Computed values

compound  symmetry  method  volume [Å³/atom]
Ca5Sn3H  I4/mcm  r2SCAN  27.7